{"formula": "amorphous zirconium-aluminum-oxygen (18.2 at.% Zr, 18.2 at.% Al and 63.6 at.% O)", "case": "Cu interstitial", "xc": "HSE06", "remark": "this method missed its lab check; a learned potential made the glass; only 3 of 6 sites gave a value", "standard deviation over sites of the vertical charge transition level above the VBM, charge 0 to +1 [eV]": 0.85, "standard deviation over sites of the vertical charge transition level above the VBM, charge 0 to -1 [eV]": 0.68}
{"formula": "amorphous silicon-nitrogen-oxygen (36.4 at.% Si, 18.2 at.% N and 45.5 at.% O)", "case": "B atom occupying a Si site", "xc": "HSE06", "remark": "this method missed its lab check in oxides; a learned potential made the glass; HSE06 spreads holes too much in silica; only 2 of 6 sites gave a value", "standard deviation over sites of the vertical charge transition level above the VBM, charge 0 to -1 [eV]": 0.18}
{"formula": "amorphous La2Hf2O7", "case": "Nb on Hf's site", "xc": "HSE06", "remark": "this method missed its lab check; a learned potential made the glass; only 2 of 6 sites gave a value", "standard deviation over sites of the vertical charge transition level above the VBM, charge 0 to -1 [eV]": 0.20}
{"formula": "amorphous aluminum-oxygen (40 at.% Al and 60 at.% O)", "case": "F atom occupying an O site", "xc": "HSE06", "remark": "this method missed its lab check; a learned potential made the glass", "standard deviation over sites of the vertical charge transition level above the VBM, charge 0 to +1 [eV]": 0.39}
{"formula": "amorphous aluminum-hafnium-oxygen (25 at.% Al, 12.5 at.% Hf and 62.5 at.% O)", "case": "Ti atom occupying a Hf site", "xc": "HSE06", "remark": "this method missed its lab check; a learned potential made the glass", "standard deviation over sites of the vertical charge transition level above the VBM, charge 0 to -1 [eV]": 0.52, "standard deviation over sites of the vertical charge transition level above the VBM, charge -1 to 0 [eV]": 0.37, "standard deviation over sites of the vertical charge transition level above the VBM, charge -2 to -1 [eV]": 0.27}